## Ba9As4S15 (No. 160)
r2SCAN+rVV10 results
mean atomic volume: 29.5 A^3/atom

## LaGdS3 (No. 62)
HSE06 results
calculated minimum direct energy gap: 1.64 eV

## L12 Pd3Ag, (001) biaxial strain, ε = -0.75%
PBEsol results
remark: without LO-TO splitting
highest optical phonon frequency at Γ: 223 cm^-1

## trigonal CaZn2P2 (10-11) on top of rhombohedral KHoS2 (10-11), lattice match 2
r2SCAN+rVV10 results
work of interfacial separation: 0.676 J m-2
minimum atom–atom distance between film and substrate: 2.72 Å
interface dipole Δ: 0.657 eV